First-principles data

SiOSe [Pnma] by r2SCAN+rVV10 → self-trapping energy EST of a hole 0.12 eV, hole polaron level above the VBM 0.51 eV